DFT results

compound	space group	theory	result
CaIr2Al2	P4/nmm	r2SCAN	orbital-resolved DOS at EF for Ca 3d (eV⁻¹ per Ca atom) 0.16; orbital-resolved DOS at EF for Ir 5d (eV⁻¹ per Ir atom) 0.29; orbital-resolved DOS at EF for Al 3p (eV⁻¹ per Al atom) 0.29
HfRh2Ag	P4/mmm	r2SCAN	orbital-resolved DOS at EF for Hf 5d (eV⁻¹ per Hf atom) 0.32; orbital-resolved DOS at EF for Rh 4d (eV⁻¹ per Rh atom) 1.22; orbital-resolved DOS at EF for Ag 4d (eV⁻¹ per Ag atom) 0.26
Sc3PtIn3Sn2	P-62m	r2SCAN	orbital-resolved DOS at EF for Sc 3d (eV⁻¹ per Sc atom) 1.19; orbital-resolved DOS at EF for Pt 5d (eV⁻¹ per Pt atom) 0.49; orbital-resolved DOS at EF for In 5s (eV⁻¹ per In atom) 0.097; orbital-resolved DOS at EF for In 5p (eV⁻¹ per In atom) 0.30; orbital-resolved DOS at EF for Sn 5s (eV⁻¹ per Sn atom) 0.048; orbital-resolved DOS at EF for Sn 5p (eV⁻¹ per Sn atom) 0.20
Ba3Zn2In4	C2/m	r2SCAN	orbital-resolved DOS at EF for Ba 5d (eV⁻¹ per Ba atom) 0.23; orbital-resolved DOS at EF for Zn 3d (eV⁻¹ per Zn atom) 0.002; orbital-resolved DOS at EF for In 5s (eV⁻¹ per In atom) 0.023; orbital-resolved DOS at EF for In 5p (eV⁻¹ per In atom) 0.16
Fe5AlSi4	P4/mmm	r2SCAN	orbital-resolved DOS at EF for Fe 3d (eV⁻¹ per Fe atom) 0.28; orbital-resolved DOS at EF for Al 3p (eV⁻¹ per Al atom) 0.075; orbital-resolved DOS at EF for Si 3p (eV⁻¹ per Si atom) 0.046
NbPSe	Immm	r2SCAN	orbital-resolved DOS at EF for Nb 4d (eV⁻¹ per Nb atom) 0.61; orbital-resolved DOS at EF for P 3p (eV⁻¹ per P atom) 0.13; orbital-resolved DOS at EF for Se 4p (eV⁻¹ per Se atom) 0.18
Zr2Cr3Ru	Cmcm	r2SCAN	orbital-resolved DOS at EF for Zr 4d (eV⁻¹ per Zr atom) 0.56; orbital-resolved DOS at EF for Cr 3d (eV⁻¹ per Cr atom) 0.57; orbital-resolved DOS at EF for Ru 4d (eV⁻¹ per Ru atom) 0.47
Ta2Ru6C	Fm-3m	r2SCAN	orbital-resolved DOS at EF for Ta 5d (eV⁻¹ per Ta atom) 0.16; orbital-resolved DOS at EF for Ru 4d (eV⁻¹ per Ru atom) 0.56; orbital-resolved DOS at EF for C 2p (eV⁻¹ per C atom) 0.069
Ba3Al3Si2	Cmcm	r2SCAN	orbital-resolved DOS at EF for Ba 5d (eV⁻¹ per Ba atom) 0.43; orbital-resolved DOS at EF for Al 3p (eV⁻¹ per Al atom) 0.27; orbital-resolved DOS at EF for Si 3p (eV⁻¹ per Si atom) 0.11
Sc4PS3	I4/mmm	r2SCAN	orbital-resolved DOS at EF for Sc 3d (eV⁻¹ per Sc atom) 0.68; orbital-resolved DOS at EF for P 3p (eV⁻¹ per P atom) 0.060; orbital-resolved DOS at EF for S 3p (eV⁻¹ per S atom) 0.053
Ca2RuPdN	P4/mmm	r2SCAN	orbital-resolved DOS at EF for Ca 3d (eV⁻¹ per Ca atom) 0.23; orbital-resolved DOS at EF for Ru 4d (eV⁻¹ per Ru atom) 0.75; orbital-resolved DOS at EF for Pd 4d (eV⁻¹ per Pd atom) 0.19; orbital-resolved DOS at EF for N 2p (eV⁻¹ per N atom) 0.20
CuAg14In	Amm2	r2SCAN	orbital-resolved DOS at EF for Cu 3d (eV⁻¹ per Cu atom) 0.065; orbital-resolved DOS at EF for Ag 4d (eV⁻¹ per Ag atom) 0.038; orbital-resolved DOS at EF for In 5s (eV⁻¹ per In atom) 0.072; orbital-resolved DOS at EF for In 5p (eV⁻¹ per In atom) 0.48
Ti6CoRh	I4/mmm	r2SCAN	orbital-resolved DOS at EF for Ti 3d (eV⁻¹ per Ti atom) 1.04; orbital-resolved DOS at EF for Co 3d (eV⁻¹ per Co atom) 0.32; orbital-resolved DOS at EF for Rh 4d (eV⁻¹ per Rh atom) 0.24
CoAl2Si2	C2/m	r2SCAN	orbital-resolved DOS at EF for Co 3d (eV⁻¹ per Co atom) 0.39; orbital-resolved DOS at EF for Al 3p (eV⁻¹ per Al atom) 0.15; orbital-resolved DOS at EF for Si 3p (eV⁻¹ per Si atom) 0.16
Ba2Pd6AuB	R-3m	r2SCAN	orbital-resolved DOS at EF for Ba 5d (eV⁻¹ per Ba atom) 0.18; orbital-resolved DOS at EF for Pd 4d (eV⁻¹ per Pd atom) 0.095; orbital-resolved DOS at EF for Au 5d (eV⁻¹ per Au atom) 0.047; orbital-resolved DOS at EF for B 2p (eV⁻¹ per B atom) 0.30
Cr2ZrSbO8	Cmmm	r2SCAN+U	orbital-resolved DOS at EF for Cr 3d (eV⁻¹ per Cr atom) 0.81; orbital-resolved DOS at EF for Zr 4d (eV⁻¹ per Zr atom) 0.066; orbital-resolved DOS at EF for Sb 5s (eV⁻¹ per Sb atom) 0.004; orbital-resolved DOS at EF for Sb 5p (eV⁻¹ per Sb atom) 0.015; orbital-resolved DOS at EF for O 2p (eV⁻¹ per O atom) 0.21
CuZn2Ga	P4/mmm	r2SCAN	orbital-resolved DOS at EF for Cu 3d (eV⁻¹ per Cu atom) 0.095; orbital-resolved DOS at EF for Zn 3d (eV⁻¹ per Zn atom) 0.011; orbital-resolved DOS at EF for Ga 4s (eV⁻¹ per Ga atom) 0.076; orbital-resolved DOS at EF for Ga 4p (eV⁻¹ per Ga atom) 0.44
Mg7In12Sn	R-3	r2SCAN	orbital-resolved DOS at EF for In 5s (eV⁻¹ per In atom) 0.14; orbital-resolved DOS at EF for In 5p (eV⁻¹ per In atom) 0.40; orbital-resolved DOS at EF for Sn 5s (eV⁻¹ per Sn atom) 0.080; orbital-resolved DOS at EF for Sn 5p (eV⁻¹ per Sn atom) 0.52
MoCoRu2	P4/mmm	r2SCAN	orbital-resolved DOS at EF for Mo 4d (eV⁻¹ per Mo atom) 0.37; orbital-resolved DOS at EF for Co 3d (eV⁻¹ per Co atom) 0.86; orbital-resolved DOS at EF for Ru 4d (eV⁻¹ per Ru atom) 0.74
Tl3CeSb2S6	C2/m	r2SCAN+rVV10	orbital-resolved DOS at EF for S 3p (eV⁻¹ per S atom) 0.001
Mg7Rh2In2	Immm	r2SCAN	orbital-resolved DOS at EF for Rh 4d (eV⁻¹ per Rh atom) 0.43; orbital-resolved DOS at EF for In 5s (eV⁻¹ per In atom) 0.062; orbital-resolved DOS at EF for In 5p (eV⁻¹ per In atom) 0.48
MgPd3Sn	C2/c	r2SCAN	orbital-resolved DOS at EF for Pd 4d (eV⁻¹ per Pd atom) 0.21; orbital-resolved DOS at EF for Sn 5s (eV⁻¹ per Sn atom) 0.065; orbital-resolved DOS at EF for Sn 5p (eV⁻¹ per Sn atom) 0.47
FeCo4Ni8	C2/m	r2SCAN	orbital-resolved DOS at EF for Fe 3d (eV⁻¹ per Fe atom) 0.34; orbital-resolved DOS at EF for Co 3d (eV⁻¹ per Co atom) 0.94; orbital-resolved DOS at EF for Ni 3d (eV⁻¹ per Ni atom) 0.68
ZrTi2Ni4As4	Pm	r2SCAN	orbital-resolved DOS at EF for Zr 4d (eV⁻¹ per Zr atom) 0.29; orbital-resolved DOS at EF for Ti 3d (eV⁻¹ per Ti atom) 0.54; orbital-resolved DOS at EF for Ni 3d (eV⁻¹ per Ni atom) 0.20; orbital-resolved DOS at EF for As 4s (eV⁻¹ per As atom) 0.006; orbital-resolved DOS at EF for As 4p (eV⁻¹ per As atom) 0.066
Mg6AuSn2	Immm	r2SCAN	orbital-resolved DOS at EF for Au 5d (eV⁻¹ per Au atom) 0.015; orbital-resolved DOS at EF for Sn 5s (eV⁻¹ per Sn atom) 0.044; orbital-resolved DOS at EF for Sn 5p (eV⁻¹ per Sn atom) 0.64
Ba2NiP3	P21/c	r2SCAN	orbital-resolved DOS at EF for Ba 5d (eV⁻¹ per Ba atom) 0.30; orbital-resolved DOS at EF for Ni 3d (eV⁻¹ per Ni atom) 0.84; orbital-resolved DOS at EF for P 3p (eV⁻¹ per P atom) 0.41
HfNiP	P63/mmc	r2SCAN	orbital-resolved DOS at EF for Hf 5d (eV⁻¹ per Hf atom) 0.80; orbital-resolved DOS at EF for Ni 3d (eV⁻¹ per Ni atom) 0.49; orbital-resolved DOS at EF for P 3p (eV⁻¹ per P atom) 0.091
CrPt8Ga2	C2/m	r2SCAN	orbital-resolved DOS at EF for Cr 3d (eV⁻¹ per Cr atom) 0.74; orbital-resolved DOS at EF for Pt 5d (eV⁻¹ per Pt atom) 0.73; orbital-resolved DOS at EF for Ga 4s (eV⁻¹ per Ga atom) 0.077; orbital-resolved DOS at EF for Ga 4p (eV⁻¹ per Ga atom) 0.19
ZrTa2Ga2	P4/mbm	r2SCAN	orbital-resolved DOS at EF for Zr 4d (eV⁻¹ per Zr atom) 0.73; orbital-resolved DOS at EF for Ta 5d (eV⁻¹ per Ta atom) 0.77; orbital-resolved DOS at EF for Ga 4s (eV⁻¹ per Ga atom) 0.006; orbital-resolved DOS at EF for Ga 4p (eV⁻¹ per Ga atom) 0.10
SrRhZn2	Cmcm	r2SCAN	orbital-resolved DOS at EF for Sr 4d (eV⁻¹ per Sr atom) 0.52; orbital-resolved DOS at EF for Rh 4d (eV⁻¹ per Rh atom) 0.50; orbital-resolved DOS at EF for Zn 3d (eV⁻¹ per Zn atom) 0.012
Ba2Rh2In	Immm	r2SCAN	orbital-resolved DOS at EF for Ba 5d (eV⁻¹ per Ba atom) 0.42; orbital-resolved DOS at EF for Rh 4d (eV⁻¹ per Rh atom) 0.51; orbital-resolved DOS at EF for In 5s (eV⁻¹ per In atom) 0.068; orbital-resolved DOS at EF for In 5p (eV⁻¹ per In atom) 0.51
Fe6NiIr	P4/mmm	r2SCAN	orbital-resolved DOS at EF for Fe 3d (eV⁻¹ per Fe atom) 0.30; orbital-resolved DOS at EF for Ni 3d (eV⁻¹ per Ni atom) 0.60; orbital-resolved DOS at EF for Ir 5d (eV⁻¹ per Ir atom) 0.25